AlOF (Pnma, No. 62) was studied in DFT (r2SCAN), where its rms displacement at 298 K (Al, a) equals 0.062 Å, its rms displacement at 298 K (Al, b) equals 0.067 Å, its rms displacement at 298 K (Al, c) equals 0.069 Å, its rms displacement at 298 K (O, a) equals 0.067 Å, its rms displacement at 298 K (O, b) equals 0.069 Å and its rms displacement at 298 K (O, c) equals 0.078 Å.
SmMn(SeO3)2Cl (P-1, No. 2) was studied in r²SCAN+U, where its rms displacement at 298 K (O, a) equals 0.113 Å, its rms displacement at 298 K (O, b) equals 0.111 Å and its rms displacement at 298 K (O, c) equals 0.114 Å.
Within DFT (r2SCAN), C40 TiSi2 (P6222) is found to have a rms displacement at 298 K (Ti, c) of 0.054 Å, a rms displacement at 298 K (Ti, perpendicular to c) of 0.056 Å, a rms displacement at 298 K (Si, c) of 0.066 Å and a rms displacement at 298 K (Si, perpendicular to c) of 0.073 Å.
Within DFT (r2SCAN), Na5Y4Si4O16F (I-4) is found to have a rms displacement at 298 K (O, c) of 0.091 Å, a rms displacement at 298 K (O, perpendicular to c) of 0.089 Å, a rms displacement at 298 K (F, c) of 0.119 Å and a rms displacement at 298 K (F, perpendicular to c) of 0.093 Å.
Within DFT (r2SCAN), ScTe (P63/mmc) is found to have a rms displacement at 298 K (Sc, c) of 0.095 Å, a rms displacement at 298 K (Sc, perpendicular to c) of 0.114 Å, a rms displacement at 298 K (Te, c) of 0.096 Å and a rms displacement at 298 K (Te, perpendicular to c) of 0.088 Å.
LaI (P6_3/mmc, No. 194) was studied in r²SCAN+rVV10, where its rms displacement at 298 K (La, c) equals 0.081 Å, its rms displacement at 298 K (La, perpendicular to c) equals 0.093 Å, its rms displacement at 298 K (I, c) equals 0.089 Å and its rms displacement at 298 K (I, perpendicular to c) equals 0.093 Å.
Within DFT (r2SCAN), Ba(OH)Cl (Pnma) is found to have a rms displacement at 298 K (Ba, a) of 0.101 Å, a rms displacement at 298 K (Ba, b) of 0.116 Å, a rms displacement at 298 K (Ba, c) of 0.130 Å, a rms displacement at 298 K (O, a) of 0.112 Å, a rms displacement at 298 K (O, b) of 0.129 Å and a rms displacement at 298 K (O, c) of 0.133 Å.
HfZr3O8 (P-1, No. 2) was studied in DFT (r2SCAN), where its rms displacement at 298 K (Hf, a) equals 0.054 Å, its rms displacement at 298 K (Hf, b) equals 0.053 Å, its rms displacement at 298 K (Hf, c) equals 0.052 Å, its rms displacement at 298 K (Zr, a) equals 0.055 Å, its rms displacement at 298 K (Zr, b) equals 0.054 Å and its rms displacement at 298 K (Zr, c) equals 0.053 Å.
Within DFT (r2SCAN), β-RbSiH3 is found to have a rms displacement at 298 K (Rb, a) of 0.178 Å, a rms displacement at 298 K (Rb, b) of 0.175 Å, a rms displacement at 298 K (Rb, c) of 0.177 Å, a rms displacement at 298 K (Si, a) of 0.160 Å, a rms displacement at 298 K (Si, b) of 0.179 Å and a rms displacement at 298 K (Si, c) of 0.173 Å.
Within DFT (r2SCAN), BaFeN2 (C2/c, No. 15) is found to have a rms displacement at 298 K (Ba, a) of 0.104 Å, a rms displacement at 298 K (Ba, b) of 0.100 Å, a rms displacement at 298 K (Ba, c) of 0.142 Å, a rms displacement at 298 K (Fe, a) of 0.080 Å, a rms displacement at 298 K (Fe, b) of 0.096 Å and a rms displacement at 298 K (Fe, c) of 0.077 Å.
Sr2LaIrO6 (R-3, No. 148) was studied in DFT (r2SCAN), where its rms displacement at 298 K (O, c) equals 0.112 Å and its rms displacement at 298 K (O, perpendicular to c) equals 0.102 Å.
Zr2FePdBi2 (I-42d) was studied in DFT (r2SCAN), where its rms displacement at 298 K (Zr, c) equals 0.072 Å, its rms displacement at 298 K (Zr, perpendicular to c) equals 0.073 Å, its rms displacement at 298 K (Fe, c) equals 0.071 Å, its rms displacement at 298 K (Fe, perpendicular to c) equals 0.073 Å, its rms displacement at 298 K (Pd, c) equals 0.073 Å and its rms displacement at 298 K (Pd, perpendicular to c) equals 0.072 Å.
LiCu2BP2O8(OH)2 (C2/c, No. 15) was studied in DFT (r2SCAN), where its rms displacement at 298 K (P, a) equals 0.074 Å, its rms displacement at 298 K (P, b) equals 0.068 Å, its rms displacement at 298 K (P, c) equals 0.067 Å, its rms displacement at 298 K (O, a) equals 0.099 Å, its rms displacement at 298 K (O, b) equals 0.090 Å and its rms displacement at 298 K (O, c) equals 0.090 Å.
Within DFT (r2SCAN), CaY4S7 (Cm, No. 8) is found to have a rms displacement at 298 K (S, a) of 0.100 Å, a rms displacement at 298 K (S, b) of 0.090 Å and a rms displacement at 298 K (S, c) of 0.115 Å.
AgCu2TaS4 (P-42m, No. 111) was studied in DFT (r2SCAN), where its rms displacement at 298 K (Ag, c) equals 0.100 Å, its rms displacement at 298 K (Ag, perpendicular to c) equals 0.182 Å, its rms displacement at 298 K (Cu, c) equals 0.146 Å, its rms displacement at 298 K (Cu, perpendicular to c) equals 0.117 Å, its rms displacement at 298 K (Ta, c) equals 0.091 Å and its rms displacement at 298 K (Ta, perpendicular to c) equals 0.083 Å.
Within r²SCAN+U, GdMnO3 (Pnma) is found to have a rms displacement at 298 K (Gd, a) of 0.065 Å, a rms displacement at 298 K (Gd, b) of 0.069 Å, a rms displacement at 298 K (Gd, c) of 0.070 Å, a rms displacement at 298 K (Mn, a) of 0.071 Å, a rms displacement at 298 K (Mn, b) of 0.059 Å and a rms displacement at 298 K (Mn, c) of 0.061 Å.